Simulation summary

| crystal | space group | theory | result |
|---|---|---|---|
| La2Ni4AgP3 | P-4m2 | DFT-r2SCAN | imaginary part of the interband dielectric function at 0.5 eV 55; imaginary part of the interband dielectric function at 0.75 eV 25; imaginary part of the interband dielectric function at 1 eV 19; imaginary part of the interband dielectric function at 1.25 eV 20; imaginary part of the interband dielectric function at 1.5 eV 19; imaginary part of the interband dielectric function at 2 eV 16 |
| LiPd2Sn2 | P-3m1 | DFT-r2SCAN | imaginary part of the interband dielectric function at 3 eV 11; imaginary part of the interband dielectric function at 5 eV 6.8 |
| TmPdSn | Pnma | DFT-r2SCAN | imaginary part of the interband dielectric function at 0.5 eV 32; imaginary part of the interband dielectric function at 0.75 eV 16; imaginary part of the interband dielectric function at 1 eV 18; imaginary part of the interband dielectric function at 1.25 eV 19; imaginary part of the interband dielectric function at 1.5 eV 17; imaginary part of the interband dielectric function at 2 eV 14 |
| Pd9SnSb2 | P4/mmm | DFT-r2SCAN | imaginary part of the interband dielectric function at 0.5 eV 51; imaginary part of the interband dielectric function at 0.75 eV 16; imaginary part of the interband dielectric function at 1 eV 21; imaginary part of the interband dielectric function at 1.25 eV 34; imaginary part of the interband dielectric function at 1.5 eV 43; imaginary part of the interband dielectric function at 2 eV 33 |
| Ag5Au3 | Cmmm | DFT-r2SCAN | imaginary part of the interband dielectric function at 3 eV 4.6; imaginary part of the interband dielectric function at 5 eV 4.4 |
| WCo5 | P-62m | DFT-r2SCAN | imaginary part of the interband dielectric function at 3 eV 27; imaginary part of the interband dielectric function at 5 eV 8.8 |
| PdIn | Cmcm | DFT-r2SCAN | imaginary part of the interband dielectric function at 0.5 eV 35; imaginary part of the interband dielectric function at 0.75 eV 35; imaginary part of the interband dielectric function at 1 eV 23; imaginary part of the interband dielectric function at 1.25 eV 17; imaginary part of the interband dielectric function at 1.5 eV 12; imaginary part of the interband dielectric function at 2 eV 5.9 |
| Rh5AgGa4 | P4/mmm | DFT-r2SCAN | imaginary part of the interband dielectric function at 3 eV 13; imaginary part of the interband dielectric function at 5 eV 5.0 |
| LaAu2Al | Pnma | DFT-r2SCAN | imaginary part of the interband dielectric function at 3 eV 9.2; imaginary part of the interband dielectric function at 5 eV 7.9 |
| Pd2PtB | Pmmn | DFT-r2SCAN | imaginary part of the interband dielectric function at 0.5 eV 26; imaginary part of the interband dielectric function at 0.75 eV 29; imaginary part of the interband dielectric function at 1 eV 37; imaginary part of the interband dielectric function at 1.25 eV 38; imaginary part of the interband dielectric function at 1.5 eV 29; imaginary part of the interband dielectric function at 2 eV 18 |
| Ti3Ni7P4 | C2/m | DFT-r2SCAN | imaginary part of the interband dielectric function at 3 eV 16; imaginary part of the interband dielectric function at 5 eV 7.6 |
| Mg3Ag12Ga | P4/mmm | DFT-r2SCAN | imaginary part of the interband dielectric function at 0.5 eV 64; imaginary part of the interband dielectric function at 0.75 eV 22; imaginary part of the interband dielectric function at 1 eV 10; imaginary part of the interband dielectric function at 1.25 eV 4.7; imaginary part of the interband dielectric function at 1.5 eV 3.0; imaginary part of the interband dielectric function at 2 eV 3.1 |
| Y2NiSi | P2_1/m | DFT-r2SCAN | imaginary part of the interband dielectric function at 0.5 eV 26; imaginary part of the interband dielectric function at 0.75 eV 36; imaginary part of the interband dielectric function at 1 eV 40; imaginary part of the interband dielectric function at 1.25 eV 26; imaginary part of the interband dielectric function at 1.5 eV 21; imaginary part of the interband dielectric function at 2 eV 17 |
| Ag3Ga7 | C2/m | DFT-r2SCAN | imaginary part of the interband dielectric function at 0.5 eV 152; imaginary part of the interband dielectric function at 0.75 eV 97; imaginary part of the interband dielectric function at 1 eV 65; imaginary part of the interband dielectric function at 1.25 eV 53; imaginary part of the interband dielectric function at 1.5 eV 42; imaginary part of the interband dielectric function at 2 eV 26 |
| NiPd3Sb2 | Ibam | DFT-r2SCAN | imaginary part of the interband dielectric function at 0.5 eV 47; imaginary part of the interband dielectric function at 0.75 eV 43; imaginary part of the interband dielectric function at 1 eV 37; imaginary part of the interband dielectric function at 1.25 eV 22; imaginary part of the interband dielectric function at 1.5 eV 17; imaginary part of the interband dielectric function at 2 eV 12 |
| Sr2Pt5Ga4 | Fmmm | DFT-r2SCAN | imaginary part of the interband dielectric function at 0.5 eV 102; imaginary part of the interband dielectric function at 0.75 eV 60; imaginary part of the interband dielectric function at 1 eV 37; imaginary part of the interband dielectric function at 1.25 eV 24; imaginary part of the interband dielectric function at 1.5 eV 19; imaginary part of the interband dielectric function at 2 eV 11 |
| La4ON3 | Cmmm | DFT-r2SCAN | imaginary part of the interband dielectric function at 3 eV 3.0; imaginary part of the interband dielectric function at 5 eV 4.4 |
| Sc2NiAg | P4/mmm | DFT-r2SCAN | imaginary part of the interband dielectric function at 0.5 eV 28; imaginary part of the interband dielectric function at 0.75 eV 14; imaginary part of the interband dielectric function at 1 eV 9.1; imaginary part of the interband dielectric function at 1.25 eV 6.0; imaginary part of the interband dielectric function at 1.5 eV 5.0; imaginary part of the interband dielectric function at 2 eV 8.0 |
| ErTl | Pm-3m | DFT-r2SCAN | imaginary part of the interband dielectric function at 3 eV 9.9; imaginary part of the interband dielectric function at 5 eV 6.0 |
| AgAu6Zn6 | P6/mmm | DFT-r2SCAN | imaginary part of the interband dielectric function at 3 eV 8.8; imaginary part of the interband dielectric function at 5 eV 4.0 |
| SrPtAs | I4_1md | DFT-r2SCAN | imaginary part of the interband dielectric function at 0.5 eV 28; imaginary part of the interband dielectric function at 0.75 eV 18; imaginary part of the interband dielectric function at 1 eV 11; imaginary part of the interband dielectric function at 1.25 eV 12; imaginary part of the interband dielectric function at 1.5 eV 11; imaginary part of the interband dielectric function at 2 eV 15 |
| HfFe4Ir | F-43m | DFT-r2SCAN | imaginary part of the interband dielectric function at 0.5 eV 51; imaginary part of the interband dielectric function at 0.75 eV 59; imaginary part of the interband dielectric function at 1 eV 48; imaginary part of the interband dielectric function at 1.25 eV 32; imaginary part of the interband dielectric function at 1.5 eV 36; imaginary part of the interband dielectric function at 2 eV 28 |
| Sc2NiIrIn4 | Amm2 | DFT-r2SCAN | imaginary part of the interband dielectric function at 0.5 eV 59; imaginary part of the interband dielectric function at 0.75 eV 38; imaginary part of the interband dielectric function at 1 eV 30; imaginary part of the interband dielectric function at 1.25 eV 27; imaginary part of the interband dielectric function at 1.5 eV 24; imaginary part of the interband dielectric function at 2 eV 19 |
| MgTaCo2 | Fm-3m | DFT-r2SCAN | imaginary part of the interband dielectric function at 3 eV 23; imaginary part of the interband dielectric function at 5 eV 8.6 |